At the DFT (r2SCAN) level, AuY$_{4}$Te (Pnma) shows a distance to the convex hull of 44 meV/atom, a cohesive energy E$_{c}$ of 4.54 eV atom⁻¹, a N(E$_{F}$) of 0.68 per eV per atom, a bare linear specific-heat coefficient γ$_{b}$ of 9.66 mJ/(mol K²), a D$_{calc}$ of 6.83 g/cm³ and a heat of formation with spin-orbit effects included of -0.858 eV atom⁻¹.
At the DFT (r2SCAN) level, InPt$_{3}$Ca$_{2}$Si$_{4}$ (P$\bar{4}$m2) shows a distance to the convex hull of 44 meV/atom, a cohesive energy E$_{c}$ of 5.05 eV atom⁻¹, a N(E$_{F}$) of 0.35 per eV per atom, a bare linear specific-heat coefficient γ$_{b}$ of 8.3 mJ/(mol K²), a D$_{calc}$ of 8.12 g/cm³ and a heat of formation with spin-orbit effects included of -0.818 eV atom⁻¹.
At the r2SCAN+rVV10 level, Ba$_{3}$Ge$_{2}$N$_{2}$ (P2$_{1}$/m) shows a distance to the convex hull of 0.0 meV/atom, a cohesive energy E$_{c}$ of 4.29 eV atom⁻¹, a N(E$_{F}$) of 0.20 per eV per atom, a bare linear specific-heat coefficient γ$_{b}$ of 3.22 mJ/(mol K²) and a D$_{calc}$ of 5.43 g/cm³.
According to DFT (r2SCAN), IrNi$_{4}$Y$_{2}$Ge$_{3}$ (P$\bar{4}$m2) has a distance to the convex hull of 79 meV/atom, a cohesive energy E$_{c}$ of 5.17 eV atom⁻¹, a N(E$_{F}$) of 0.80 per eV per atom, a bare linear specific-heat coefficient γ$_{b}$ of 18.7 mJ/(mol K²), a D$_{calc}$ of 8.67 g/cm³ and a heat of formation with spin-orbit effects included of -0.612 eV atom⁻¹.
According to DFT (r2SCAN), Zn$_{2}$Rh$_{4}$HfMg (P4/mmm) has a distance to the convex hull of 1 meV/atom, a cohesive energy E$_{c}$ of 4.82 eV atom⁻¹, a N(E$_{F}$) of 0.34 per eV per atom, a bare linear specific-heat coefficient γ$_{b}$ of 6.48 mJ/(mol K²), a D$_{calc}$ of 10.66 g/cm³ and a heat of formation with spin-orbit effects included of -0.718 eV atom⁻¹.
According to DFT (r2SCAN), Ti2PdCu (I4/mmm) has a distance to the convex hull of 80 meV/atom, a cohesive energy E$_{c}$ of 4.64 eV atom⁻¹, a N(E$_{F}$) of 0.74 per eV per atom, a bare linear specific-heat coefficient γ$_{b}$ of 7.00 mJ/(mol K²) and a D$_{calc}$ of 7.46 g/cm³.
At the DFT (r2SCAN) level, CuPtPdSc (F$\bar{4}$3m) shows a distance to the convex hull of 85 meV/atom, a cohesive energy E$_{c}$ of 5.19 eV atom⁻¹, a N(E$_{F}$) of 0.46 per eV per atom, a bare linear specific-heat coefficient γ$_{b}$ of 4.32 mJ/(mol K²), a D$_{calc}$ of 11.11 g/cm³ and a heat of formation with spin-orbit effects included of -0.744 eV atom⁻¹.
At the DFT (r2SCAN) level, CuMnIn4S8 (R3m) shows a distance to the convex hull of 24 meV/atom, a cohesive energy E$_{c}$ of 3.63 eV atom⁻¹, a N(E$_{F}$) of 0.22 per eV per atom, a bare linear specific-heat coefficient γ$_{b}$ of 7.4 mJ/(mol K²) and a D$_{calc}$ of 4.64 g/cm³.
According to DFT (r2SCAN), Ba2PdAu3Zn4 (P-4m2) has a distance to the convex hull of 33 meV/atom, a cohesive energy E$_{c}$ of 2.98 eV atom⁻¹, a N(E$_{F}$) of 0.47 per eV per atom, a bare linear specific-heat coefficient γ$_{b}$ of 11.0 mJ/(mol K²), a D$_{calc}$ of 9.22 g/cm³ and a heat of formation with spin-orbit effects included of -0.555 eV atom⁻¹.
At the DFT (r2SCAN) level, Mo$_{2}$TiGe$_{6}$ (C222) shows a distance to the convex hull of 68 meV/atom, a cohesive energy E$_{c}$ of 4.53 eV atom⁻¹, a N(E$_{F}$) of 0.32 per eV per atom, a bare linear specific-heat coefficient γ$_{b}$ of 6.75 mJ/(mol K²) and a D$_{calc}$ of 8.17 g/cm³.
At the DFT (r2SCAN) level, AgPt$_{4}$Sr$_{2}$Si$_{3}$ (P$\bar{4}$m2) shows a distance to the convex hull of 87 meV/atom, a cohesive energy E$_{c}$ of 5.15 eV atom⁻¹, a N(E$_{F}$) of 0.47 per eV per atom, a bare linear specific-heat coefficient γ$_{b}$ of 11.0 mJ/(mol K²), a D$_{calc}$ of 9.97 g/cm³ and a heat of formation with spin-orbit effects included of -0.809 eV atom⁻¹.
At the DFT (r2SCAN) level, AuPdZr$_{2}$ (P4/mmm) shows a distance to the convex hull of 91 meV/atom, a cohesive energy E$_{c}$ of 5.27 eV atom⁻¹, a N(E$_{F}$) of 0.94 per eV per atom, a bare linear specific-heat coefficient γ$_{b}$ of 8.88 mJ/(mol K²), a D$_{calc}$ of 10.71 g/cm³ and a heat of formation with spin-orbit effects included of -0.569 eV atom⁻¹.
At the DFT (r2SCAN) level, Au$_{7}$Pd (Fm$\bar{3}$m) shows a distance to the convex hull of 3 meV/atom, a cohesive energy E$_{c}$ of 3.55 eV atom⁻¹, a N(E$_{F}$) of 0.28 per eV per atom, a bare linear specific-heat coefficient γ$_{b}$ of 5.28 mJ/(mol K²), a D$_{calc}$ of 17.95 g/cm³ and a heat of formation with spin-orbit effects included of -0.050 eV atom⁻¹.
According to r2SCAN+rVV10, Nb3WSe8 (Cm) has a distance to the convex hull of 12 meV/atom, a cohesive energy E$_{c}$ of 5.09 eV atom⁻¹, a N(E$_{F}$) of 0.15 per eV per atom, a bare linear specific-heat coefficient γ$_{b}$ of 4.3 mJ/(mol K²), a D$_{calc}$ of 6.93 g/cm³ and a heat of formation with spin-orbit effects included of -0.893 eV atom⁻¹.
According to DFT (r2SCAN), tetragonal Rh2CeGe2 (I4/mmm, tetragonal) has a distance to the convex hull of 0.0 meV/atom, a cohesive energy E$_{c}$ of 5.45 eV atom⁻¹, a N(E$_{F}$) of 0.76 per eV per atom, a bare linear specific-heat coefficient γ$_{b}$ of 8.95 mJ/(mol K²) and a D$_{calc}$ of 8.96 g/cm³.
According to DFT (r2SCAN), Y4Ir3Ag (P4/mmm) has a distance to the convex hull of 26 meV/atom, a cohesive energy E$_{c}$ of 5.83 eV atom⁻¹, a N(E$_{F}$) of 0.50 per eV per atom, a bare linear specific-heat coefficient γ$_{b}$ of 9.52 mJ/(mol K²), a D$_{calc}$ of 10.41 g/cm³ and a heat of formation with spin-orbit effects included of -0.724 eV atom⁻¹.
At the DFT (r2SCAN) level, Pd$_{2}$La$_{2}$Ca$_{3}$ (C2/m) shows a distance to the convex hull of 43 meV/atom, a cohesive energy E$_{c}$ of 3.64 eV atom⁻¹, a N(E$_{F}$) of 1.00 per eV per atom, a bare linear specific-heat coefficient γ$_{b}$ of 16.52 mJ/(mol K²) and a D$_{calc}$ of 4.61 g/cm³.
In experiments on Ti0.25Nb0.75 (alloy, Im-3m), the Sommerfeld coefficient is 10.22 mJ/(mol K²) (low-temperature specific heat). At the DFT (r2SCAN) level, Nb$_{3}$Ti (Fm$\bar{3}$m) shows a distance to the convex hull of 43 meV/atom, a cohesive energy E$_{c}$ of 5.95 eV atom⁻¹, a N(E$_{F}$) of 1.44 per eV per atom, a bare linear specific-heat coefficient γ$_{b}$ of 13.56 mJ/(mol K²) and a D$_{calc}$ of 7.60 g/cm³.
At the DFT (r2SCAN) level, IrNiCa$_{2}$N$_{2}$ (Pmmm) shows a distance to the convex hull of 28 meV/atom, a cohesive energy E$_{c}$ of 5.01 eV atom⁻¹, a N(E$_{F}$) of 0.38 per eV per atom, a bare linear specific-heat coefficient γ$_{b}$ of 5.40 mJ/(mol K²), a D$_{calc}$ of 6.37 g/cm³ and a heat of formation with spin-orbit effects included of -0.746 eV atom⁻¹.
At the DFT (r2SCAN) level, V3W3Cr2 (Immm) shows a distance to the convex hull of 65 meV/atom, a cohesive energy E$_{c}$ of 5.61 eV atom⁻¹, a N(E$_{F}$) of 0.57 per eV per atom, a bare linear specific-heat coefficient γ$_{b}$ of 10.72 mJ/(mol K²), a D$_{calc}$ of 12.13 g/cm³ and a heat of formation with spin-orbit effects included of 0.012 eV atom⁻¹.
At the DFT (r2SCAN) level, Hf2ZrPd9 (P4/mmm) shows a distance to the convex hull of 20 meV/atom, a cohesive energy E$_{c}$ of 5.46 eV atom⁻¹, a N(E$_{F}$) of 0.20 per eV per atom, a bare linear specific-heat coefficient γ$_{b}$ of 5.8 mJ/(mol K²), a D$_{calc}$ of 12.28 g/cm³ and a heat of formation with spin-orbit effects included of -0.849 eV atom⁻¹.
At the DFT (r2SCAN) level, Rh$_{2}$YGe (I4/mmm) shows a distance to the convex hull of 197 meV/atom, a cohesive energy E$_{c}$ of 5.45 eV atom⁻¹, a N(E$_{F}$) of 0.27 per eV per atom, a bare linear specific-heat coefficient γ$_{b}$ of 2.52 mJ/(mol K²) and a D$_{calc}$ of 9.23 g/cm³.
At the DFT (r2SCAN) level, MoW$_{2}$Ta (Imm2) shows a distance to the convex hull of 26 meV/atom, a cohesive energy E$_{c}$ of 7.48 eV atom⁻¹, a N(E$_{F}$) of 0.37 per eV per atom, a bare linear specific-heat coefficient γ$_{b}$ of 3.44 mJ/(mol K²), a D$_{calc}$ of 16.45 g/cm³ and a heat of formation with spin-orbit effects included of -0.096 eV atom⁻¹.
According to DFT (r2SCAN), Ba7Sr4Ca (C2/m) has a distance to the convex hull of 11 meV/atom, a cohesive energy E$_{c}$ of 1.97 eV atom⁻¹, a N(E$_{F}$) of 0.88 per eV per atom, a bare linear specific-heat coefficient γ$_{b}$ of 25.0 mJ/(mol K²) and a D$_{calc}$ of 3.08 g/cm³.
According to DFT (r2SCAN), GaCoSc (C2/m) has a distance to the convex hull of 58 meV/atom, a cohesive energy E$_{c}$ of 4.32 eV atom⁻¹, a N(E$_{F}$) of 0.46 per eV per atom, a bare linear specific-heat coefficient γ$_{b}$ of 3.21 mJ/(mol K²) and a D$_{calc}$ of 6.06 g/cm³.
According to DFT (r2SCAN), Cu8Zn3 (C2/m) has a distance to the convex hull of 3 meV/atom, a cohesive energy E$_{c}$ of 3.31 eV atom⁻¹, a N(E$_{F}$) of 0.27 per eV per atom, a bare linear specific-heat coefficient γ$_{b}$ of 7.0 mJ/(mol K²) and a D$_{calc}$ of 8.89 g/cm³.
According to DFT (r2SCAN), GaNi$_{2}$La (Pmmn) has a distance to the convex hull of 10 meV/atom, a cohesive energy E$_{c}$ of 4.52 eV atom⁻¹, a N(E$_{F}$) of 0.53 per eV per atom, a bare linear specific-heat coefficient γ$_{b}$ of 5.04 mJ/(mol K²) and a D$_{calc}$ of 7.44 g/cm³.
At the DFT (r2SCAN) level, VNbAu$_{2}$S$_{4}$ (P$\bar{6}$m2) shows a distance to the convex hull of 3 meV/atom, a cohesive energy E$_{c}$ of 4.61 eV atom⁻¹, a N(E$_{F}$) of 0.03 per eV per atom, a bare linear specific-heat coefficient γ$_{b}$ of 0.64 mJ/(mol K²) and a D$_{calc}$ of 7.63 g/cm³.
At the r2SCAN+rVV10 level, Ta$_{2}$Te$_{2}$Se (C2/m) shows a distance to the convex hull of 12 meV/atom, a cohesive energy E$_{c}$ of 5.45 eV atom⁻¹, a N(E$_{F}$) of 0.33 per eV per atom, a bare linear specific-heat coefficient γ$_{b}$ of 3.95 mJ/(mol K²), a D$_{calc}$ of 9.29 g/cm³ and a heat of formation with spin-orbit effects included of -0.568 eV atom⁻¹.
According to DFT (r2SCAN), SrRh2Ga2B (P4/mmm) has a distance to the convex hull of 99 meV/atom, a cohesive energy E$_{c}$ of 4.71 eV atom⁻¹, a N(E$_{F}$) of 0.51 per eV per atom, a bare linear specific-heat coefficient γ$_{b}$ of 7.26 mJ/(mol K²) and a D$_{calc}$ of 7.30 g/cm³.
At the DFT (r2SCAN) level, Sn$_{2}$PdTi$_{6}$ (P$\bar{6}$2m) shows a distance to the convex hull of 63 meV/atom, a cohesive energy E$_{c}$ of 4.65 eV atom⁻¹, a N(E$_{F}$) of 0.65 per eV per atom, a bare linear specific-heat coefficient γ$_{b}$ of 13.68 mJ/(mol K²), a D$_{calc}$ of 6.39 g/cm³ and a heat of formation with spin-orbit effects included of -0.348 eV atom⁻¹.
According to DFT (r2SCAN), GdFe4Al8 (I4/mmm) has a distance to the convex hull of 0.0 meV/atom, a cohesive energy E$_{c}$ of 4.33 eV atom⁻¹, a N(E$_{F}$) of 0.46 per eV per atom, a bare linear specific-heat coefficient γ$_{b}$ of 14.0 mJ/(mol K²) and a D$_{calc}$ of 5.19 g/cm³.